Simulation summary

When TlBiSeI2 (P21/m) is calculated with r2SCAN+rVV10, the density is 6.60 g/cm³, the energy above competing phases is 33 meV/atom and the cohesive energy is 2.63 eV/atom.

In experiments on O3U (P-3m1), the density is 8.3 g/cm³ (α, hexagonal). When alpha-O₃U (#164) is calculated with r2SCAN+rVV10, the density is 9.37 g/cm³, the energy above competing phases is 39 meV/atom and the cohesive energy is 6.84 eV/atom.

Measurements on Hg3Th (Ni3Sn type, P63/mmc) find a density of 14.39 g/cm³ (calculated from X-ray lattice parameters). We ran PBEsol on Hg₃Th (#194) and found that its density is 14.45 g/cm³ and its states at Fermi level is 0.53 per eV per atom.

When BiKLi₂ (#59) is calculated with r2SCAN+rVV10, the density is 3.82 g/cm³, the energy above competing phases is -16 meV/atom and the cohesive energy is 2.28 eV/atom.

We ran r2SCAN on Mg3Co5B2 (Pbam) and found that its density is 5.60 g/cm³, its energy above competing phases is 82 meV/atom, its cohesive energy is 4.16 eV/atom and its states at Fermi level is 0.38 per eV per atom.

When InO₈Rb₂Sn₃ (#166) is calculated with r2SCAN, the density is 5.13 g/cm³, the energy above competing phases is 77 meV/atom, the cohesive energy is 4.34 eV/atom and the states at Fermi level is 0.07 per eV per atom.

When BeH₄Mg (#141) is calculated with r2SCAN, the density is 1.26 g/cm³, the energy above competing phases is 6 meV/atom and the cohesive energy is 2.65 eV/atom.

When LiPdPb (P63/mmc) is calculated with r2SCAN, the density is 9.45 g/cm³, the energy above competing phases is -13 meV/atom, the cohesive energy is 3.25 eV/atom and the states at Fermi level is 0.33 per eV per atom.

When Fe₄H₃O₈ (#6) is calculated with r2SCAN+U, the density is 4.29 g/cm³ and the energy above competing phases is 59 meV/atom.

We ran r2SCAN on Bi₂O₄SeTh (#123) and found that its density is 9.50 g/cm³, its energy above competing phases is 34 meV/atom and its cohesive energy is 5.22 eV/atom.

We ran r2SCAN+U on CdF₂₄Mn₇Ni₄ (#149) and found that its density is 4.42 g/cm³ and its energy above competing phases is 29 meV/atom.

When orthorhombic KCdF3 (Pnma) is calculated with r2SCAN, the density is 4.28 g/cm³, the energy above competing phases is -19 meV/atom and the cohesive energy is 3.62 eV/atom.

Measurements on O3W (P21/c) find a cohesive energy of 2439.8 kJ/mol, or 6.3217 eV per atom (enthalpy of atomisation at 298.15 K). Measurements on O3W (monoclinic, P21/c) find a density of 7.2 g/cm³. We ran r2SCAN on O₃W (#227) and found that its density is 5.73 g/cm³, its energy above competing phases is 50 meV/atom and its cohesive energy is 6.39 eV/atom.

When Br₂NbSe₂ (#12) is calculated with r2SCAN+rVV10, the density is 5.30 g/cm³, the energy above competing phases is -18 meV/atom and the cohesive energy is 3.93 eV/atom.

We ran r2SCAN on GePtTe (#29) and found that its density is 10.48 g/cm³, its energy above competing phases is 14 meV/atom and its cohesive energy is 4.43 eV/atom.

When Cr₂O₈SrTl₂ (#166) is calculated with r2SCAN, the density is 5.89 g/cm³, the energy above competing phases is 2 meV/atom and the cohesive energy is 4.75 eV/atom.

We ran r2SCAN on Au₄K (#139) and found that its density is 12.57 g/cm³, its energy above competing phases is 210 meV/atom and its states at Fermi level is 0.25 per eV per atom.

In the lab, Ba2CaO6Te (Fm-3m) shows a density of 6.04 g/cm³ (perovskite-type, X-ray density). When double perovskite Ba₂CaO₆Te is calculated with r2SCAN, the density is 6.01 g/cm³, the energy above competing phases is -93 meV/atom and the cohesive energy is 5.18 eV/atom.

When Au₂GeLa (#63) is calculated with PBE, the density is 11.37 g/cm³, the cohesive energy is 4.19 eV/atom and the states at Fermi level is 0.55 per eV per atom.

In experiments on B2Mo (phase not stated), the density is 7.78 g/cm³ (X-ray density). When B₂Mo (#194) is calculated with PBEsol, the density is 6.930 g/cm³, the mean distance to the nearest neighbour is 1.944 Å, the lattice constant a is 2.907 Å, the lattice constant c is 7.699 Å and the mean distance from the Mo site to its 8 nearest neighbours is 2.303 Å.

We ran r2SCAN+rVV10 on Hg₃O₈Re₂ (#2) and found that its density is 7.87 g/cm³, its energy above competing phases is 6 meV/atom and its cohesive energy is 4.47 eV/atom.

When CuLi₂Mn₃O₈ (#8) is calculated with r2SCAN, the density is 4.57 g/cm³, the energy above competing phases is 37 meV/atom, the cohesive energy is 4.73 eV/atom and the states at Fermi level is 0.04 per eV per atom.

When F₆Rb₃Sc (#14) is calculated with r2SCAN, the density is 3.57 g/cm³ and the cohesive energy is 4.70 eV/atom.

We ran r2SCAN on Li₂O₆SbTa (#13) and found that its density is 6.25 g/cm³ and its cohesive energy is 5.45 eV/atom.

When Sc2SN (P4/mmm) is calculated with PBEsol, the density is 3.975 g/cm³, the mean distance to the nearest neighbour is 2.420 Å, the mean distance from S to its 6 nearest neighbours is 2.422 Å and the mean distance from N to its 6 nearest neighbours is 2.422 Å.

When Co₂NV₃ (#213) is calculated with PBEsol, the density is 7.48 g/cm³ and the states at Fermi level is 1.12 per eV per atom.

We ran r2SCAN on Ba₃Pb₇Tl₂ (#12) and found that its density is 9.21 g/cm³, its energy above competing phases is 17 meV/atom, its cohesive energy is 2.97 eV/atom and its states at Fermi level is 0.43 per eV per atom.

When CuDyOSe (#129) is calculated with r2SCANh, the density is 8.20 g/cm³ and the energy above competing phases is -14 meV/atom.

We ran r2SCAN on AuCs₅Sn₄ (#82) and found that its density is 4.49 g/cm³, its energy above competing phases is 38 meV/atom and its cohesive energy is 2.36 eV/atom.

When AcBi₂IO₄ (#123) is calculated with r2SCAN+rVV10, the density is 8.69 g/cm³ and the cohesive energy is 4.80 eV/atom.

We ran r2SCAN on double perovskite IrMgO₆Pr₂ and found that its density is 8.02 g/cm³ and its energy above competing phases is -15 meV/atom.

When AlO3Y (Pnma) is measured, the density is 5.35 g/cm³ (orthorhombic perovskite). We ran r2SCAN+rVV10 on YAP (AlO₃Y) and found that its density is 5.39 g/cm³, its energy above competing phases is -18 meV/atom and its cohesive energy is 7.04 eV/atom.